According to PBEsol+U, C15 EuRh₂ (-3.6% (001) biaxial strain) has a net magnetic moment of 2.2 μB/atom.
At the DFT (r2SCAN) level, Ta₂C on diamond(111) shows an interface energy of 4.24 J/m².
At the DFT (LDA) level, N substituting for O (2-fold site) in Ca3Ga2O6 (space group I4/mmm) (16.7% N) shows a calculated widest gap near the Fermi level of 1.198 eV and a calculated gap between filled and empty levels of 0.000 eV.
At the DFT (r2SCAN) level, Na3NbO4 (space group C2/m) shows an electron density of states mass of 5.1 m_e, an effective density of conduction states at 300 K of 2.9e+20 per cm³, a distance to the next conduction band of 0.02 eV, a hole mass of 13 m_e, a hole density of states mass of 13 m_e and an effective density of valence states at 300 K of 1.2e+21 per cm³.
According to hybrid DFT (HSE06), LiRb₂S₄Sb (space group Fddd, #70) has a calculated least direct gap of 3.16 eV, a calculated band gap with spin-orbit coupling of 3.07 eV and a calculated least direct gap with spin-orbit coupling of 3.16 eV.
At the DFT (r2SCAN) level, BaMg₂Zn₂ (space group I4/mmm, #139) shows a field gradient Vzz (Ba) of 2.76 ×10²¹ V/m², a field gradient's asymmetry (Ba) of 0.00, a quadrupole coupling size (Ba) of 15.7 MHz, a highest NQR line (Ba) of 7.87 MHz, a field gradient Vzz (Mg) of -0.55 ×10²¹ V/m² and a field gradient's asymmetry (Mg) of 0.00.
According to DFT (r2SCAN), dilute-limit Pd incorporation in ordered Zr₀.₂₅Ti₀.₇₅N (space group Pm3̄m, #221) (remark: it replaces N) has a change of volume of 13.2 Å³ per solute atom.
At the r2SCAN + spin-orbit coupling level, conduction electrons in ErGeLi (space group P6̄2m, #189) (remark: The undoped crystal's own electrons and holes change the coefficient by 10 μV/K or more up to 10²⁰ per cm³ at 300 K, up to 10²⁰ at 600 K and up to 10²⁰ at 900 K, and the second set's often at heavier doping and lower temperature too. Those values hang on the overlap, and on giving electrons and holes the same relaxation time. r2SCAN can close a real gap. In the DFT code and without spin-orbit coupling, HSE06 gives these bands no gap) shows a highest power factor over relaxation time (300 K) of 4.0 ×10¹⁰ W/(m K² s), a highest power factor over relaxation time (600 K) of 10 ×10¹⁰ W/(m K² s) and a highest power factor over relaxation time (900 K) of 15 ×10¹⁰ W/(m K² s).
According to hybrid DFT (HSE06), Al2CO (space group R-3m) has a calculated band gap of 1.8 eV.
According to DFT (r2SCAN), Ag₅Cu₃ (space group Amm2, #38) (ε = +1.6% along [010], all other strain components zero) has a mean distance to the nearest neighbour of 2.635 Å, a shortest distance from Ag to its first shell of neighbours of 2.656 Å and a longest distance from Ag to its first shell of neighbours of 3.146 Å.
According to r2SCAN+rVV10, rhombohedral Ga₂O₃(011̄2) deposited on rhombohedral Sr₃V₂O₈(0001) has a work of separation of 1.22 J/m², a shortest distance across of 1.94 Å and an interface dipole of 3.19 eV.
According to DFT (r2SCAN), Ca₂Mg₃Pt₂ (space group C2/m, #12) has a nearest neighbours (Mg–Pt) of 2.72 Å and a nearest neighbours (Ca–Pt) of 3.05 Å.
According to hybrid DFT (HSE06), a substitutional chlorine impurity at the oxygen site in AlO₃Si (space group P3̄1m, #162) has a transition level above valence band (+1/0) of 4.52 eV, a transition level below conduction band (+1/0) of 2.30 eV, a transition level above valence band (0/-1) of 4.96 eV and a transition level below conduction band (0/-1) of 1.85 eV.
According to DFT (r2SCAN), Cl₆Li₂MgSr (space group R3, #146) has an energy above hull of 49 meV/atom, a cohesive energy of 3.73 eV/atom and a density of 2.47 g/cm³.
At the DFT (r2SCAN) level, cubic ReO3 (space group Pm-3m) shows an elastic constant (C11) of 684 GPa, an elastic constant (C12) of 58.7 GPa and an elastic constant (C44) of 75.0 GPa. Measurements on ReO3 (Pm-3m) find a C11 of 570 GPa (ReO3 type, single crystal, 303 K, free vibration resonance), a C12 of 7 GPa (ReO3 type, single crystal, 303 K, free vibration resonance) and a C44 of 68 GPa (ReO3 type, single crystal, 303 K, free vibration resonance).
At the r2SCAN+rVV10 level, Cl₄InK₂Na (space group P2/m, #10) shows an energy above hull of 68 meV/atom, a cohesive energy of 3.24 eV/atom and a density of 2.59 g/cm³.
At the r2SCAN + spin-orbit coupling level, F₅FrRb₄ (space group C2/m, #12) shows a valence spin splitting of 0.00 meV, a valence spin splitting coefficient α of 0.00 eV Å, a conduction spin splitting of 0.00 meV and a conduction spin splitting coefficient α of 0.00 eV Å.
At the hybrid DFT (HSE06) level, Na5NpTe4 (space group Immm) shows a calculated band gap of 2.5 eV.
According to DFT (r2SCAN), FeP₂Ti₆ (space group P6̄2m, #189) has a mean Bader charge (Ti) of 1.06 e, a mean Bader charge (Fe) of -2.33 e and a mean Bader charge (P) of -2.03 e.
At the DFT (r2SCAN) level, NiCuAu2 (space group Cmmm) shows a plasma frequency of 4.08 eV, a rms Fermi velocity of 5.56 ×10⁵ m/s, a resistivity times mean free path of 18.1 ×10⁻¹⁶ Ω m², a lowest plasma frequency of 3.68 eV, a highest plasma frequency of 4.46 eV and a resistivity times mean free path along best axis of 15.5 ×10⁻¹⁶ Ω m².
At the DFT (r2SCAN) level, As₂BiCd₄K₄Sb (space group I4mm, #107) (-1.2% (110) biaxial strain) shows a calculated smallest direct gap of 0.377 eV.
According to DFT (r2SCAN), Li2Sc2ZrS6 (space group C2/m) has an energy above hull of 9 meV/atom, a cohesive energy of 5.10 eV/atom and a density of 2.96 g/cm³.
According to r2SCAN+U, CoPa2MoO8 (space group I-4) has a hole mass (in the ab plane) of 8.4 m_e and a hole mass (along c) of 4.3 m_e.
At the r2SCAN+rVV10 level, Hg₂Mg₂Te₇Zn₃ (space group R3m, #160) shows a mean electron effective mass of 0.08 m_e.
According to DFT (r2SCAN), PbPdSm (space group P6̄2m, #189) has a volume of 23 Å³/atom.
According to hybrid DFT (HSE06), Na₂Se₅ (space group C2/m, #12) has a density of 4.126 g/cm³, a mean distance to the nearest neighbour of 2.593 Å, a lattice constant a of 9.420 Å, a lattice constant b of 7.961 Å, a lattice constant c of 5.122 Å and a β of the conventional cell of 112.5 °.
At the DFT (r2SCAN) level, B₂O₆SrTi (space group R3̄, #148) shows a rms displacement at 298 K (Sr, c) of 0.087 Å, a rms displacement at 298 K (Sr, perpendicular to c) of 0.097 Å, a rms displacement at 298 K (Ti, c) of 0.081 Å, a rms displacement at 298 K (Ti, perpendicular to c) of 0.064 Å, a rms displacement at 298 K (B, c) of 0.085 Å and a rms displacement at 298 K (B, perpendicular to c) of 0.071 Å.
At the DFT (r2SCAN) level, AlIrMo (space group Imma, #74) shows a calculated band gap of 0.0 eV.
At the HSE06 + spin-orbit coupling level, positive charge carriers (holes) in Ba₃IrLaO₆ (space group R3̄c, #167) (remark: The holes are so heavy that they may hop rather than move in bands, which the calculation assumes) shows a highest power factor over relaxation time (300 K) of 5.9 ×10¹⁰ W/(m K² s), a highest power factor over relaxation time (600 K) of 5.0 ×10¹⁰ W/(m K² s) and a highest power factor over relaxation time (900 K) of 4.1 ×10¹⁰ W/(m K² s).
According to DFT (r2SCAN), Se₄SiY₅ (space group I4/m, #87) has a mean Bader charge (Y) of 1.72 e, a mean Bader charge (Si) of -2.28 e and a mean Bader charge (Se) of -1.58 e.
According to DFT (r2SCAN), Rh₃Y₃Zn (space group Cmcm, #63) has a width of hyperbolic range of 0.00 eV and a mean interband ε2 from 800 to 2500 nm of 33.
According to DFT (r2SCAN), CaSiF6 (space group Fm-3m) has an elastic constant (C11) of 181 GPa, an elastic constant (C12) of 14.4 GPa and an elastic constant (C44) of 11.6 GPa.